potassium zirconate (Cmcm), V_O defect; the study of a defect in DD-RSH-CAM (on r2SCAN's structures); DD-RSH-CAM donor ionization energy: 2.00 eV; distance of the deepest charge transition level from the closer band edge, calculated with DD-RSH-CAM: 2.81 eV